crystal, symmetry, system, method, result
Al5Co6Ti, "Cmmm, No. 65", "(010) slab, 12.0 Å thin film", DFT-LDA, density of states within about 0.2 eV of the Fermi level 0.550 states/eV per atom
Mo3Pt4Co, Cmm2, -, r2SCAN+rVV10, density of states within about 0.2 eV of the Fermi level 0.814 states/eV per atom
AlCaGePt2, "P4/nmm, No. 129", "(100) slab, 8.2 Å thin film", HSE06 hybrid DFT, density of states within about 0.2 eV of the Fermi level 0.365 states/eV per atom
4H hexagonal metallic silver, -, uniaxially strained by -2.4% along [11-20], DFT (PBEsol), "density of states within about 0.2 eV of the Fermi level 0.272 states/eV per atom; mean Fermi velocity 13.59 10⁵ m/s; uniaxial stress, positive in tension -2.579 GPa"